According to DFT (r2SCAN), InAu₂Ca in P6₃/mmc, No. 194 has a net spin moment of 0.00 μB per atom. At the DFT (r2SCAN) level, Mn6ZnGaN2 in Fm-3m shows a net spin moment of 0.00 μB per atom. At the DFT (r2SCAN) level, MoNa₄Se₅ in P1, No. 1 shows a net spin moment of 0.00 μB per atom. At the DFT (r2SCAN) level, AlFeCa₂PO₃ in P4/nmm, No. 129 shows a net spin moment of 0.00 μB per atom. At the MVS level, Nb3WFe2 in P4/mmm (spins alternating (100) planes) shows a net spin moment of 0.00 μB per atom. According to DFT (r2SCAN), Ta₃BC₂ in Pmmn, No. 59 has a net spin moment of 0.00 μB per atom. At the DFT (r2SCAN) level, hcp Ni shows a net spin moment of 0.73 μB per atom. In the lab, Ni (fcc, Fm-3m) shows a saturation moment per atom of 0.6 μB. At the DFT (r2SCAN) level, Cu₄LiNi₇ in Pmm2, No. 25 shows a net spin moment of 0.29 μB per atom. At the DFT (r2SCAN) level, IrMn₅ in Amm2, No. 38 shows a net spin moment of 0.00 μB per atom. At the r2SCAN+rVV10 level, Zn₂TeS in Cm, No. 8 shows a net spin moment of 0.00 μB per atom. At the DFT (r2SCAN) level, ZrCo2Ga3 in Cmcm shows a net spin moment of 0.00 μB per atom. According to DFT (r2SCAN), TiCa₂O₄ in Pba2, No. 32 has a net spin moment of 0.00 μB per atom. According to r2SCAN+U, NbZrMnO₆ in P4₂nm, No. 102 has a net spin moment of 0.00 μB per atom. At the DFT (PBEsol) level, CuCo₂ in I4/mmm, No. 139 shows a net spin moment of 1.01 μB per atom. At the r2SCAN+U level, MnCd₂CeO₆ in P2₁/c, No. 14 shows a net spin moment of 0.00 μB per atom. At the DFT (r2SCAN) level, RhPdTeO₆ in P3̄1c, No. 163 shows a net spin moment of 0.00 μB per atom.